DFT results

| Formula | Symmetry | Case | Functional | Remark | Result |
|---|---|---|---|---|---|
| Ba3NF3 | P2_1/m | vacancy on the N sublattice (VN) | HSE06 | further charges may be stable | transition level above valence band (+3/+2) 0.09 eV; transition level below conduction band (+3/+2) 2.19 eV; transition level above valence band (+2/+1) 1.44 eV; transition level below conduction band (+2/+1) 0.84 eV |
| Zr3Fe2Si3 | Cmcm | - | r²SCAN | - | states at the Fermi level per eV per atom of its element (Zr 4d) 0.50; states at the Fermi level per eV per atom of its element (Fe 3d) 0.65; states at the Fermi level per eV per atom of its element (Si 3p) 0.084 |
| C10H11NO2 | P2_1 | - | r²SCAN+rVV10 | - | electrons per atom (filled shells, C 2p) 2.7; band centre from the valence band top (filled shells, C 2p) -4.97 eV; electrons per atom (filled shells, H 1s) 0.7; band centre from the valence band top (filled shells, H 1s) -5.05 eV; electrons per atom (filled shells, O 2p) 4.5; band centre from the valence band top (filled shells, O 2p) -3.80 eV |
| K2PtTe2 | Immm | - | r²SCAN | - | calculated smallest direct gap 1.540 eV |
| A-type Lu2O3 | P-3m1 | - | r²SCAN | - | isochoric specific heat at 298 K 0.253 J/(g K) |
| YMgAlGe2 | P3m1 | - | r²SCAN | - | resistivity times mean free path along worst axis 147 ×10⁻¹⁶ Ω m² |
| BaPdAuAl2 | P4/nmm | - | r²SCAN | - | shear modulus 22.7 GPa; Young's modulus 61.2 GPa; Poisson ratio 0.35; density 7.45 g/cm³; hydrostatic bulk modulus 65.8 GPa; universal anisotropy index 0.98 |
| La6WO12 | R-3 | vacancy on the O sublattice (VO), site 18f at 0.04 0.81 0.4 | r²SCAN with HSE06 band edges | further charges may be stable | unpaired electrons (charge +2) 0.00; unpaired electrons (charge +1) 1 |
| InScCu2O2Te2 | P4mm | - | GGA-PBEsol | - | lowest optical phonon at the zone centre (negative if imaginary) 33.14 cm⁻¹ |
| Pd2BiSb | P-6m2 | - | r²SCAN | - | reflectance (450 nm) 58 %; reflectance (550 nm) 67 %; reflectance (633 nm) 73 %; reflectance (650 nm) 74 % |
| dinickel germanide | P-62m | -2% biaxial strain in the (0001) plane | GGA-PBEsol | - | volume 11.6 Å³ per atom |
| Pd8CuZn2 | C2/m | - | r²SCAN | - | nearest neighbours (Pd–Zn) 2.60 Å; nearest neighbours (Pd–Cu) 2.62 Å |
| Cu2HgGeSeS3 | Cm | substitutional F impurity at the Se site (FSe) | r²SCAN with HSE06 band edges | further charges may be stable | transition level above valence band (+1/-1) 0.87 eV; transition level below conduction band (+1/-1) 0.07 eV |
| Ba2Nd2Co4O11 | P2/m | - | r²SCAN+U | - | permittivity at 633 nm (ε1) 5.3; permittivity at 633 nm (ε2) 3.7 |
| Tb2TiO5 | Pnma | - | r²SCANh | - | static dielectric constant 14.3 |
| cubic Ag(100) grown on tetragonal Cu2CdGeTe4(001) | - | - | r²SCAN+rVV10 | - | shortest distance across 2.64 Å; interface dipole -0.159 eV |
| NdCrOS2 | C2/m | - | r²SCAN | - | net moment without 4f moments 3 μB per formula unit; magnetisation without 4f moments 0.41 T |
| TaCo4Si5 | P4/mmm | on the lattice of TaCo4Al5 | r²SCAN | - | net magnetic moment 0.36 μB per atom |
| single-layer WS2 on an Al(111) electrode | - | - | r²SCAN+rVV10 | - | unrelaxed work of separation 0.371 J/m²; spacing 3.359 Å; work function of the contact 4.156 eV; change of vacuum level on adding the sheet 0.213 eV |
| Cs2PuI6 | Fm-3m | - | r²SCAN+rVV10 | - | formation energy -1.47 eV per atom |
| ScZrN | P-6m2 | - | TPSS | doubtful: it includes the strain energy of another functional's geometry | formation energy -1.31 eV per atom |
| potassium hexafluoroplumbate | P-3m1 | - | r²SCAN shifted to the HSE06 gap | - | refractive index at long wavelengths 1.51; electronic permittivity 2.28; refractive index at 589 nm 1.53; birefringence at long wavelengths 0.032; birefringence at 589 nm 0.034; Abbe number 51 |
| ZnInGeAs3 | Cm | hole transport | r²SCAN + spin-orbit coupling | The undoped crystal's own electrons and holes change the coefficient by 10 μV/K or more up to 10¹⁹ per cm³ at 300 K, up to 10¹⁹ at 600 K and up to 10²⁰ at 900 K, and the second set's often at heavier doping and lower temperature too. Those values, of which some even have their sign reversed, hang on the gap, and on giving electrons and holes the same relaxation time. r2SCAN usually makes a gap too narrow. HSE06 gives these bands a gap of 0.25 eV | highest power factor over relaxation time (with a coefficient of at least 100 microvolt per K, 300 K) 4.5 ×10¹⁰ W/(m K² s); highest power factor over relaxation time (with a coefficient of at least 100 microvolt per K, 600 K) 19 ×10¹⁰ W/(m K² s); highest power factor over relaxation time (with a coefficient of at least 100 microvolt per K, 900 K) 40 ×10¹⁰ W/(m K² s) |
| La2GeSi | Pmc2_1 | - | r²SCAN | - | plasma frequency 2.51 eV; rms Fermi velocity 2.97 ×10⁵ m/s; resistivity times mean free path 25.8 ×10⁻¹⁶ Ω m²; lowest plasma frequency 2.06 eV; highest plasma frequency 3.21 eV; resistivity times mean free path along best axis 17.7 ×10⁻¹⁶ Ω m² |
| β-gallium(II) sulfide | - | hole transport | r²SCAN + spin-orbit coupling | - | Seebeck coefficient at 600 K (doping 1e+18 per cm³) 579 μV/K; Seebeck coefficient at 600 K (doping 1e+19 per cm³) 381 μV/K; Seebeck coefficient at 600 K (doping 1e+20 per cm³) 189 μV/K |
| BiSc2MoO8 | Cmmm | - | r²SCAN | - | interband ε2 (3 eV) 2.7; interband ε2 (5 eV) 2.5 |
| Ag2CoSiTe4 | I-42m | - | MACE-MPA-0 (machine-learned potential) | - | bulk modulus 41 GPa |
| Li2CaSn | Fm-3m | - | r²SCAN | - | plasma frequency 0.59 eV; rms Fermi velocity 3.72 ×10⁵ m/s; resistivity times mean free path 666 ×10⁻¹⁶ Ω m² |
| FePdNi | Amm2 | - | SevenNet-l3i5 (machine-learned potential) | without LO-TO splitting | highest zone-center phonon frequency 275 cm⁻¹ |
| C2H8NO6P | P21/c | - | r²SCAN+rVV10 | - | nearest neighbours (H–O) 1.01 Å; nearest neighbours (H–N) 1.03 Å; nearest neighbours (C–H) 1.09 Å; nearest neighbours (C–O) 1.22 Å; nearest neighbours (P–O) 1.51 Å |
| MnHf3Te8 | R-3m | - | r²SCAN+rVV10 | - | site moments (Mn) 3.87 μB |
| InGa3S4Te2 | P1 | - | r²SCAN | - | formation energy -0.66 eV per atom |